CaPtRhO6 (P-31c, trigonal)
functional: r2SCAN
Curie point: 232 K
magnetic transition temperature from mean-field theory (MFT): 497 K
θ_CW: 205 K
magnon bandwidth W: 562 meV

Ba3Ta2MoO9 (P-3m1, trigonal)
functional: r2SCAN
Curie point: 423 K
magnetic transition temperature from mean-field theory (MFT): 524 K
θ_CW: 524 K
magnon bandwidth W: 203 meV

LiBa3PtO6 (R-3c, rhombohedral)
functional: r2SCAN
Curie point: 109 K
magnetic transition temperature from mean-field theory (MFT): 165 K
θ_CW: 165 K
magnon bandwidth W: 183 meV

CaMnFeF6 (P42nm)
functional: r2SCAN+U
Curie point: 33 K
magnetic transition temperature from mean-field theory (MFT): 52 K
θ_CW: -50 K
magnon bandwidth W: 6.7 meV
stiffness constant D in the magnon dispersion E = Dq²: 104 meV Å²
exchange stiffness constant: 0.34 pJ/m